DFT results

According to HSE06 + spin-orbit coupling, hole carriers in rhombohedral MgO24P6Ti4 in R-3 has a Seebeck coefficient at 900 K (doping 1e+18 per cm³) of 725 μV/K, a Seebeck coefficient at 900 K (doping 1e+19 per cm³) of 526 μV/K, a Seebeck coefficient at 900 K (doping 1e+20 per cm³) of 329 μV/K and a Seebeck coefficient at 900 K (doping 1e+21 per cm³) of 135 μV/K. According to r²SCAN + spin-orbit coupling, conduction electrons in hexagonal MoS4Se4W3 in P-6m2 (remark: The undoped crystal's own electrons and holes change the coefficient by 10 μV/K or more up to 10¹⁹ per cm³ at 900 K, and the second set's often at heavier doping and lower temperature too. Those values hang on the gap, and on giving electrons and holes the same relaxation time. r2SCAN usually makes a gap too narrow. HSE06 gives these bands a gap of 0.95 eV) has a Seebeck coefficient at 900 K (doping 1e+18 per cm³) of -332 μV/K, a Seebeck coefficient at 900 K (doping 1e+19 per cm³) of -430 μV/K, a Seebeck coefficient at 900 K (doping 1e+20 per cm³) of -249 μV/K and a Seebeck coefficient at 900 K (doping 1e+21 per cm³) of -107 μV/K. At the r²SCAN + spin-orbit coupling level, hole carriers in trigonal B2Be2CaFKO6 in P-31c shows a Seebeck coefficient at 900 K (doping 1e+18 per cm³) of 838 μV/K, a Seebeck coefficient at 900 K (doping 1e+19 per cm³) of 640 μV/K, a Seebeck coefficient at 900 K (doping 1e+20 per cm³) of 441 μV/K and a Seebeck coefficient at 900 K (doping 1e+21 per cm³) of 242 μV/K. According to r²SCAN + spin-orbit coupling, electrons in Mg6ZrO8 in Fm-3m has a Seebeck coefficient at 900 K (doping 1e+18 per cm³) of -583 μV/K, a Seebeck coefficient at 900 K (doping 1e+19 per cm³) of -389 μV/K, a Seebeck coefficient at 900 K (doping 1e+20 per cm³) of -224 μV/K and a Seebeck coefficient at 900 K (doping 1e+21 per cm³) of -158 μV/K. According to HSE06 + spin-orbit coupling, holes in Pd3Bi2S2 in C2/m has a Seebeck coefficient at 900 K (doping 1e+18 per cm³) of -12 μV/K, a Seebeck coefficient at 900 K (doping 1e+19 per cm³) of -12 μV/K, a Seebeck coefficient at 900 K (doping 1e+20 per cm³) of -12 μV/K and a Seebeck coefficient at 900 K (doping 1e+21 per cm³) of -16 μV/K. At the r²SCAN + spin-orbit coupling level, electrons in ZnSc2O4 in Fd-3m shows a Seebeck coefficient at 900 K (doping 1e+18 per cm³) of -547 μV/K, a Seebeck coefficient at 900 K (doping 1e+19 per cm³) of -350 μV/K and a Seebeck coefficient at 900 K (doping 1e+20 per cm³) of -168 μV/K. At the r²SCAN + spin-orbit coupling level, conduction electrons in cubic AlCoRuTi in F-43m (remark: The undoped crystal's own electrons and holes change the coefficient by 10 μV/K or more up to 10¹⁹ per cm³ at 300 K, up to 10²⁰ at 600 K and up to 10²¹ at 900 K, and the second set's often at heavier doping and lower temperature too. Those values, of which some even have their sign reversed, hang on the gap, and on giving electrons and holes the same relaxation time. HSE06 gives these bands a gap of 0.80 eV) shows a Seebeck coefficient at 900 K (doping 1e+18 per cm³) of 12 μV/K, a Seebeck coefficient at 900 K (doping 1e+19 per cm³) of 4 μV/K, a Seebeck coefficient at 900 K (doping 1e+20 per cm³) of -75 μV/K and a Seebeck coefficient at 900 K (doping 1e+21 per cm³) of -164 μV/K. According to HSE06 + spin-orbit coupling, conduction electrons in triclinic Al3CuSe5 in P1 has a Seebeck coefficient at 900 K (doping 1e+18 per cm³) of -553 μV/K, a Seebeck coefficient at 900 K (doping 1e+19 per cm³) of -363 μV/K, a Seebeck coefficient at 900 K (doping 1e+20 per cm³) of -208 μV/K and a Seebeck coefficient at 900 K (doping 1e+21 per cm³) of -77 μV/K.